Computed values

According to PET-OMat-S (machine-learned potential), cubic AlTiIrNb in #216 (remark: not the ground state) has an energy of formation of -0.45 eV/atom.

At the r2SCAN with HSE06 band edges level, the V_{Hf} defect in hafnon (HfSiO₄) (optimal growth conditions for forming the defect) shows a formation energy with Fermi level at valence band top (charge +3) of 9.48 eV, a formation energy with Fermi level at valence band top (charge +2) of 10.19 eV, a formation energy with Fermi level at valence band top (charge -3) of 15.42 eV and a formation energy with Fermi level at valence band top (charge -4) of 17.94 eV.

According to r2SCAN+rVV10, KYGeSe4 in P21 has a field gradient Vzz (Ge) of -2.01 ×10²¹ V/m², a field gradient's asymmetry (Ge) of 0.96, a quadrupole coupling size (Ge) of 9.54 MHz and a highest NQR line (Ge) of 1.46 MHz.

At the r2SCAN level, orthorhombic Al₁₂FeV in #38 shows a volume of 15.4 Å³/atom.

According to HSE06, cubic Na₂KAs in #225 has a calculated band gap of 1.19 eV.

According to r2SCAN, a small electron polaron in hexagonal WSi₂ (remark: no self-trapped carrier was found) has a trapping energy of 0.00 eV.

At the r2SCAN+rVV10 level, orthorhombic BiLa₃Se₆ in #36 shows an energy of formation of -1.82 eV/atom.

According to r2SCAN+rVV10 with HSE06 band edges, the V_{Se} defect in tetragonal Mg₄TeSe₂S in #115 (optimal growth conditions for forming the defect) (remark: further charges may be stable) has a formation energy with Fermi level at valence band top (charge +2) of -0.80 eV, a formation energy with Fermi level at valence band top (charge +1) of 0.46 eV, a formation energy with Fermi level at valence band top (charge 0) of 1.58 eV, a formation energy with Fermi level at valence band top (charge -1) of 4.49 eV and a formation energy with Fermi level at valence band top (charge -2) of 7.87 eV.

At the r2SCAN+rVV10 level, coccinite (HgI₂) shows an electrons per atom (filled shells, Hg 5d) of 10, a band centre from the valence band top (filled shells, Hg 5d) of -6.30 eV, an electrons per atom (filled shells, I 5p) of 5.4 and a band centre from the valence band top (filled shells, I 5p) of -1.66 eV.

At the r2SCAN level, cubic ZrUTl₂O₆ in #225 shows a nearest neighbours (U–O) of 2.10 Å, a nearest neighbours (Zr–O) of 2.12 Å and a nearest neighbours (Tl–O) of 2.99 Å.

At the r2SCAN+U level, CoPdTeO6 in P-31c shows a Curie Weiss temperature of -16 K.

According to r2SCAN+SOC, the (110) surface of TiTaMoRh in F-43m (6.6 Å film) has a surface energy of 2.77 J/m2.